First-principles data

- tetragonal SnSr$_{3}$Br$_{4}$F$_{4}$ (P4mm): hybrid DFT (HSE06) calculated minimum vertical gap between the valence and conduction bands 4.31 eV
- rhombohedral GaBAs$_{2}$ (R3m), +1.5% uniaxial strain along [0001]: DFT-PBEsol V/N 18.3 Å^3/atom
- rhombohedral ThBeO$_{3}$ (R$\bar{3}$c): DFT (r2SCAN) calculated band-gap energy 5.29 eV
- monoclinic ZnLi$_{2}$GeO$_{4}$ (Pc): DFT (r2SCAN) V/N 10.8 Å^3/atom
- antiperovskite AlCo$_{3}$C: DFT (r2SCAN) maximum local magnetic moment 0.99 μ_B, spontaneous magnetization 0.65 T, unsigned degree of spin polarisation at E$_{F}$ 5 %, min(E$_{non}$-FM) − E$_{FM}$ 19.2 meV per magnetic atom
- monoclinic AlNaSeS (Cc): DFT (r2SCAN) calculated minimum vertical gap between the valence and conduction bands 3.79 eV
- TbNi2Si2 (I4/mmm): DFT-PBE mass density 7.30 g/cm3, Fermi-level density of states 0.64 per eV per atom
- B2 LaMg (Pm-3m): DFT (r2SCAN) mass density 4.30 g/cm3, cohesive energy 2.95 eV per atom
- monoclinic Sb$_{4}$SeTe$_{5}$ (P2/m), As$_{\mathrm{Se}}$ center, 1 in 4: PBEsol+D3 calculated HOMO-LUMO gap 0.000 eV
- orthorhombic WOBrF (Immm): r2SCAN+rVV10 mass density 7.26 g/cm3, formation energy ΔE$_{cp}$ relative to the most competing phases 57 meV per atom, cohesive energy 5.20 eV per atom, Fermi-level density of states 0.25 per eV per atom
- AgRuO3 (Fd-3m): DFT (r2SCAN) maximum local magnetic moment 1.34 μ_B, spontaneous magnetization 0.00 T, unsigned degree of spin polarisation at E$_{F}$ 0.0 %, min(E$_{non}$-FM) − E$_{FM}$ -57 meV per magnetic atom
- L11 CuPt (R$\bar{3}$m): DFT (r2SCAN) in-plane ρ$_{0}$ × λ (⊥ c) 6.559 10⁻¹⁶ Ω m², ρ × λ parallel to the c axis 15.27 10⁻¹⁶ Ω m²
- trigonal GaBNP (P3m1): PBEsol on HSE06 bands + SOC isotropic average of the electron mobility at T = 300 K 1012 cm2/V·s, electron mobility (⊥ c, 300 K) 875.5 cm2/V·s, 300 K electron mobility along the crystallographic c-axis 1286 cm2/V·s, electron mobility μ$_{n}$ (avg. in strained plane, T = 300 K) 875.5 cm2/V·s, electron drift mobility at 300 K, perpendicular to the strain plane 1286 cm2/V·s, μ$_{p}$ at 300 K (isotropic average) 205.7 cm2/V·s
- CeThN2Te (P4/nmm), temperature: 300: Boltzmann equation in PET-OMat, on a structure that the potential relaxed and DFT didn't off-diagonal fraction κ$_{OD}$/κ$_{L}$ at 300 K (phonon Boltzmann transport, MLFF) 1 %, fraction of the scattering of heat-carrying phonons arising from four-phonon (4ph) processes at 300 K in a Boltzmann transport calculation with a machine learning interatomic potential (MLIP) 10 %, phonon mean free path at which the normalized cumulative κ$_{L}$ reaches 0.5 (BTE with an MLFF, T = 300 K) 19.0 nm
- Pt, +2.4% biaxial strain in the (001) plane, other dimensions held: DFT-PBEsol in-plane ρ$_{0}$ × λ (⊥ c) 3.636 10⁻¹⁶ Ω m², ρ × λ parallel to the c axis 3.544 10⁻¹⁶ Ω m², energy relative to the unstrained structure 30.92 meV per atom, direction-averaged in-plane stress σ$_{ip}$ (positive for tension) 12.66 GPa
- GdNiBC (P4/nmm): DFT (r2SCAN) mass density 8.05 g/cm3, formation energy ΔE$_{cp}$ relative to the most competing phases -17 meV per atom, cohesive energy 6.14 eV per atom, Fermi-level density of states 0.19 per eV per atom